Task: estimate the DFT-r2SCAN result for Ca16VSi7O32 (space group P1) (remark: the magnetic order is undecided).
Answer: total magnetization 1.00 μB per formula unit

Task: estimate the DFT-r2SCAN result for A15 V3Si (space group Pm-3n).
Answer: total spin moment per formula unit 0.74 μB

Task: estimate the DFT-r2SCAN result for Co2BaO4 (space group I41/a, No. 88).
Answer: magnetic moment per formula unit 0.00 μB

Q: What does r²SCAN+U give for MoCrBa2O6 (space group I4/mmm, No. 139)?
A: The total spin moment is 0.00 μB per formula unit.

Q: What does DFT-r2SCAN give for Ga4V2Sc (space group I4/mmm, No. 139)?
A: The magnetic moment is 0.00 μB per formula unit.

Q: What does DFT-PBE give for IrNi3 (space group R-3m)?
A: The total magnetization is 2.37 μB per formula unit.

Q: What does r²SCAN+rVV10 give for In4Se2S3 (space group C2/m)?
A: The total spin moment per formula unit is 0.00 μB.

Task: estimate the DFT-r2SCAN result for D022 Pd3Ta (space group I4/mmm, No. 139).
Answer: magnetic moment per formula unit 0.00 μB